Simulation summary

HSEsol predicts that monoclinic Ba3Sr2Ti5O15 [C2/m] has a cell volume V of 599.5 Å³ and a number of formula units Z of 2.
rev-vdW-DF2 gives rhombohedral Pt11SiS24 [R-3] a cell volume V (hexagonal axes) of 1997 Å³, a number of atoms in the cell of 108 and a volume per atom of 18.49 Å³.
SevenNet-l3i5 (machine-learned potential) predicts that cubic Mg3ZnSeS3 [Pm-3m] has a cell volume V of 147.2 Å³ and a number of formula units Z of 1.
r2SCAN+D3(BJ) gives trigonal MoWSe4 [P-3m1] a cell volume V of 246.0 Å³, a number of atoms in the cell of 12 and a volume per atom of 20.50 Å³.